First-principles data

| Compound | Symmetry | Theory | Remark | Result |
|---|---|---|---|---|
| Bi2MgO4 | C2/m | r2SCAN | - | elastic constant (C46) 4.0 GPa |
| InPO4 | I41/amd | r2SCAN | - | elastic constant (C11) 259 GPa; elastic constant (C12) 44.6 GPa; elastic constant (C13) 134 GPa; elastic constant (C33) 415 GPa; elastic constant (C44) 75.4 GPa; elastic constant (C66) 25.4 GPa |
| Zr₆WGa₂ | P6̄2m | r2SCAN | - | elastic constant (C11) 176 GPa; elastic constant (C12) 76.8 GPa; elastic constant (C13) 101 GPa; elastic constant (C33) 114 GPa; elastic constant (C44) 65.4 GPa |
| Li₂Nb₄O₁₁ | C2/c | r2SCAN | - | elastic constant (C44) 85.1 GPa; elastic constant (C55) 87.6 GPa; elastic constant (C66) 19.9 GPa; elastic constant (C15) 4.1 GPa; elastic constant (C25) -15.3 GPa; elastic constant (C35) 1.3 GPa |
| TbNiAl | P-62m | r2SCAN | - | elastic constant (C11) 138 GPa; elastic constant (C12) 62.5 GPa; elastic constant (C13) 87.1 GPa; elastic constant (C33) 137 GPa; elastic constant (C44) 57.3 GPa |
| BaCa₂Ag₂Sn₂ | R3̄m | r2SCAN | - | elastic constant (C11) 92.7 GPa; elastic constant (C12) 27.9 GPa; elastic constant (C13) 16.5 GPa; elastic constant (C33) 56.6 GPa; elastic constant (C44) 19.6 GPa; elastic constant (C14) 1.2 GPa |
| Ag₂CdSnTe₄ | I4̄2m | r2SCAN+rVV10 | - | elastic constant (C11) 54.0 GPa; elastic constant (C12) 39.8 GPa; elastic constant (C13) 39.2 GPa; elastic constant (C33) 54.8 GPa; elastic constant (C44) 17.7 GPa; elastic constant (C66) 18.6 GPa |
| CaIn2HfO6 | R3 | r2SCAN | - | elastic constant (C15) 6.7 GPa |
| rock-salt LuBi | Fm-3m | r2SCAN+rVV10 | - | elastic constant (C11) 155 GPa; elastic constant (C12) 17.8 GPa; elastic constant (C44) 29.1 GPa |
| Cs₃AuGe₄ | Pmmn | r2SCAN | - | elastic constant (C44) 6.1 GPa; elastic constant (C55) 7.3 GPa; elastic constant (C66) 6.5 GPa |
| RhSbS₄ | C2/m | r2SCAN+rVV10 | - | elastic constant (C11) 34.7 GPa; elastic constant (C12) 14.3 GPa; elastic constant (C13) 18.5 GPa; elastic constant (C22) 166 GPa; elastic constant (C23) 41.7 GPa; elastic constant (C33) 171 GPa |
| Pt₃AlB | R3̄c | r2SCAN | - | elastic constant (C11) 326 GPa; elastic constant (C12) 223 GPa; elastic constant (C13) 192 GPa; elastic constant (C33) 226 GPa; elastic constant (C44) 86.7 GPa; elastic constant (C14) 28.1 GPa |
| NiCu₆Zn | P4/mmm | r2SCAN | - | elastic constant (C11) 266 GPa; elastic constant (C12) 78.5 GPa; elastic constant (C13) 145 GPa; elastic constant (C33) 204 GPa; elastic constant (C44) 93.9 GPa; elastic constant (C66) 27.5 GPa |
| C24H23BrO3 | P1 | r2SCAN+rVV10 | - | elastic constant (C24) 2.5 GPa; elastic constant (C25) -1.4 GPa; elastic constant (C26) -3.7 GPa; elastic constant (C34) 0.6 GPa; elastic constant (C35) 1.7 GPa; elastic constant (C36) 1.1 GPa |
| CaAlO(BO3) | Ccc2 | r2SCAN | - | elastic constant (C11) 119 GPa; elastic constant (C12) 84.9 GPa; elastic constant (C13) 62.5 GPa; elastic constant (C22) 130 GPa; elastic constant (C23) 56.5 GPa; elastic constant (C33) 196 GPa |
| AgCuIn₂Te₂Se₂ | C2 | r2SCAN+rVV10 | - | elastic constant (C11) 79.7 GPa; elastic constant (C12) 45.4 GPa; elastic constant (C13) 30.9 GPa; elastic constant (C22) 66.8 GPa; elastic constant (C23) 46.9 GPa; elastic constant (C33) 84.9 GPa |
| CuFeAu₂O₆ | C2/c | r2SCAN+U | - | elastic constant (C11) 256 GPa; elastic constant (C12) 112 GPa; elastic constant (C13) 115 GPa; elastic constant (C22) 153 GPa; elastic constant (C23) 98.9 GPa; elastic constant (C33) 251 GPa |
| LaNiIn4 | Cmcm | r2SCAN | - | elastic constant (C44) 29.9 GPa; elastic constant (C55) 50.4 GPa; elastic constant (C66) 38.0 GPa |
| Sr₃MoO₆ | P2₁/c | r2SCAN | - | elastic constant (C44) 55.9 GPa; elastic constant (C55) 47.5 GPa; elastic constant (C66) 59.4 GPa; elastic constant (C15) -3.0 GPa; elastic constant (C25) 16.9 GPa; elastic constant (C35) -18.7 GPa |
| Pt₂TiSi | Cmcm | r2SCAN | - | elastic constant (C11) 294 GPa; elastic constant (C12) 175 GPa; elastic constant (C13) 172 GPa; elastic constant (C22) 308 GPa; elastic constant (C23) 144 GPa; elastic constant (C33) 413 GPa |
| GdBiO4 | C2/c | r2SCAN | - | elastic constant (C44) 52.3 GPa; elastic constant (C55) 79.0 GPa; elastic constant (C66) 49.8 GPa; elastic constant (C15) 7.7 GPa; elastic constant (C25) -4.0 GPa; elastic constant (C35) -27.8 GPa |
| ordered Sr₂.₅Ca₀.₅Sb₂ | C2/m | r2SCAN+rVV10 | - | elastic constant (C46) 0.0 GPa |
| La2IrPdAs2O2 | P-4m2 | r2SCAN | - | elastic constant (C11) 177 GPa; elastic constant (C12) 59.3 GPa; elastic constant (C13) 70.3 GPa; elastic constant (C33) 111 GPa; elastic constant (C44) 38.2 GPa; elastic constant (C66) 21.6 GPa |
| SrMo₂O₂(P₂O₇)₂ | P2₁/c | r2SCAN+U | - | elastic constant (C11) 137 GPa; elastic constant (C12) 68.4 GPa; elastic constant (C13) 53.2 GPa; elastic constant (C22) 145 GPa; elastic constant (C23) 52.0 GPa; elastic constant (C33) 115 GPa |
| Ba₂DyCu₄O₈ | Cmmm | r2SCAN | - | elastic constant (C44) 18.3 GPa; elastic constant (C55) 83.5 GPa; elastic constant (C66) 59.8 GPa |
| sodium tellurate dihydrate (Na₂H₄TeO₆) | C2/c | r2SCAN+rVV10 | - | elastic constant (C46) -1.2 GPa |
| C₁₆H₁₇ClO₂Sn | Cc | r2SCAN+rVV10 | - | elastic constant (C44) 7.1 GPa; elastic constant (C55) 6.3 GPa; elastic constant (C66) 3.8 GPa; elastic constant (C15) -1.9 GPa; elastic constant (C25) -2.0 GPa; elastic constant (C35) -1.5 GPa |
| K₂P₂O₅F₂ | C2/c | r2SCAN | - | elastic constant (C44) 9.3 GPa; elastic constant (C55) 11.3 GPa; elastic constant (C66) 6.9 GPa; elastic constant (C15) -11.9 GPa; elastic constant (C25) -4.0 GPa; elastic constant (C35) -4.8 GPa |
| ThRuSi3 | I4mm | r2SCAN | - | elastic constant (C11) 241 GPa; elastic constant (C12) 74.9 GPa; elastic constant (C13) 92.4 GPa; elastic constant (C33) 229 GPa; elastic constant (C44) 65.6 GPa; elastic constant (C66) 73.9 GPa |
| RhIrIn₂ | Fm3̄m | r2SCAN | elastically unstable | elastic constant (C11) 157 GPa; elastic constant (C12) 200 GPa; elastic constant (C44) 89.6 GPa |
| Ta₂NiGe | P1̄ | r2SCAN | - | elastic constant (C11) 337 GPa; elastic constant (C12) 120 GPa; elastic constant (C13) 143 GPa; elastic constant (C22) 389 GPa; elastic constant (C23) 152 GPa; elastic constant (C33) 394 GPa |
| MnCr₂Se₂S₂ | F4̄3m | r2SCAN and HSE06 | - | elastic constant (C11) 113 GPa; elastic constant (C12) 62.8 GPa; elastic constant (C44) 39.9 GPa |